Calculated properties

GAM predicts that Ca1 I1 O6 Tl1 (space group P312) has a unit cell volume (Z = 1) of 132.3 Å³ and a volume per atom of 14.70 Å³.